DFT results

We ran r2SCAN meta-GGA on ThVN3 (R3c) and found that its cell volume (hexagonal axes) is 357.0 Å³, its number of atoms in the cell is 30 and its volume per atom is 11.90 Å³. We ran revTPSS on Ca2PdSi (P21/m) and found that its conventional cell volume (8 atoms) is 193.9 Å³. We ran r2SCAN+rVV10 on Bi4AlB11S24 (P1) and found that its unit cell volume is 874.4 Å³ and its number of formula units Z is 1. When Ca2PdZnP2 (P-6m2) is calculated with rVV10, the unit cell volume is 123.8 Å³, the number of atoms in the cell is 6 and the volume per atom is 20.63 Å³. We ran r2SCAN meta-GGA on Zr2C (P-3m1) and found that its unit cell volume is 52.37 Å³, its number of formula units Z is 1 and its volume per atom is 17.46 Å³. We ran r2SCAN+rVV10 on VTiMoS6 (P3m1) and found that its cell volume is 164.3 Å³ and its number of atoms in the cell is 9. We ran GGA-PBE on Rb2SnI6 (Fm-3m) and found that its conventional cell volume (36 atoms) is 1676 Å³. When MgZnO2 (R3m) is calculated with DFT-LDA, the unit cell volume (hexagonal axes) is 139.6 Å³ and the number of formula units Z is 3. We ran r2SCAN+rVV10 on LaAg8Te6 (R-3) and found that its conventional cell volume (hexagonal axes) is 1179 Å³, its number of atoms in the cell is 45 and its volume per atom is 26.20 Å³. We ran GGA-PBEsol on nantokite (CuCl) and found that its unit cell volume (Z = 4) is 148.5 Å³ and its volume per atom is 18.56 Å³. When Hf3Mn2Ag (P4/mmm) is calculated with GGA-PBEsol, the unit cell volume is 99.33 Å³, the number of formula units Z is 1 and the volume per atom is 16.56 Å³. When W9S17 (C2/m) is calculated with r2SCAN+rVV10, the conventional cell volume is 1926 Å³, the number of atoms in the cell is 104 and the volume per atom is 18.52 Å³. When ordered CdS0.25Se0.25Te0.5 (P3m1) is calculated with GGA-PBEsol, the unit cell volume is 241.7 Å³ and the number of atoms in the cell is 8. We ran PET-OMat-S+D3(BJ) (machine-learned potential) on rhombohedral SbI3 and found that its unit cell volume (hexagonal axes, 24 atoms) is 968.5 Å³ and its volume per atom is 40.36 Å³. When LuOI (Amm2) is calculated with r2SCAN+rVV10, the unit cell volume is 285.6 Å³ and the number of formula units Z is 4. When L12 CoPd3 is calculated with HSE06 hybrid DFT, the unit cell volume (4 atoms) is 58.49 Å³.